Simulation summary

PBEsol predicts that rock-salt SnTe (Fm$\bar{3}$m) (ε$_{biax}$ = -2% in the (110) plane) has a minimum optical phonon frequency ω$_{min}$ at the Γ point (imaginary modes negative) of 29.92 cm^-1.
PBEsol gives trigonal TiSiC$_{2}$ (P3m1) (under uniaxial strain of -1% in the [0001] direction) a minimum optical phonon frequency ω$_{min}$ at the Γ point (imaginary modes negative) of 203.9 cm^-1, an average κ$_{L}$ at 300 K of 87.09 W/m·K, a lattice thermal conductivity perpendicular to the c axis at 300 K of 100.1 W/m·K, a lattice thermal conductivity in the c direction at 300 K of 61.15 W/m·K and a mean phonon thermal conductivity κ$_{ph}$ at 300 K, excluding phonon-isotope scattering of 92.93 W/m·K.
PBEsol gives W3Nb2 (I4/mmm) a minimum optical phonon frequency ω$_{min}$ at the Γ point (imaginary modes negative) of 105.0 cm^-1, a phonon contribution to the basal-plane electrical resistivity at 300 K of 4.604 uOhm cm, a ρ$_{c}$ (phonon-limited, 300 K) of 6.112 uOhm cm, an electron-phonon coupling constant λ of 0.245 and an electron mean free path at 300 K of 17.21 nm.
PBEsol predicts that rhombohedral K$_{4}$ZnAs$_{2}$ (R$\bar{3}$m) (under biaxial strain of +2% in the (0001) plane, other dimensions fixed) has a minimum optical phonon frequency ω$_{min}$ at the Γ point (imaginary modes negative) of 35.28 cm^-1.
PBEsol predicts that θ-TaN (under uniaxial strain of +2.25% in the [1$\bar{1}$00] direction, other dimensions fixed) has a minimum optical phonon frequency ω$_{min}$ at the Γ point (imaginary modes negative) of 503.2 cm^-1.
r2SCAN predicts that tetragonal TaVN (P4/nmm) has a minimum optical phonon frequency ω$_{min}$ at the Γ point (imaginary modes negative) of 109.2 cm^-1, a phonon contribution to the basal-plane electrical resistivity at 300 K of 10.26 uOhm cm, a ρ$_{c}$ (phonon-limited, 300 K) of 58.11 uOhm cm, an electron-phonon coupling constant λ of 0.351 and an electron mean free path at 300 K of 9.213 nm.
PBEsol predicts that tetragonal MgSO$_{4}$ (I$\bar{4}$) has a minimum optical phonon frequency ω$_{min}$ at the Γ point (imaginary modes negative) of 81.22 cm^-1.
MACE-MPA-0 (machine-learned potential) predicts that tetragonal Ta$_{2}$Mo$_{2}$CN (I$\bar{4}$m2) has a minimum optical phonon frequency ω$_{min}$ at the Γ point (imaginary modes negative) of 82.07 cm^-1.
PET-OMAD-S (machine-learned potential) predicts that tetragonal NaSn (P4/mmm) has a minimum optical phonon frequency ω$_{min}$ at the Γ point (imaginary modes negative) of 111.1 cm^-1.
PET-OMat-S+D3(BJ) (machine-learned potential) predicts that ZnSe (under biaxial strain of +2% in the (111) plane, other dimensions fixed) has a minimum optical phonon frequency ω$_{min}$ at the Γ point (imaginary modes negative) of 193.7 cm^-1.
PET-OMAD-S (machine-learned potential) predicts that rock-salt TaC (Fm$\bar{3}$m) (ε$_{biax}$ = +0.8% in the (001) plane) has a minimum optical phonon frequency ω$_{min}$ at the Γ point (imaginary modes negative) of 536.5 cm^-1.
Tersoff (force field) predicts that tetragonal GeSi$_{3}$ (P$\bar{4}$m2) (ε$_{biax}$ = -1.5% in the (001) plane) has a minimum optical phonon frequency ω$_{min}$ at the Γ point (imaginary modes negative) of 210.9 cm^-1.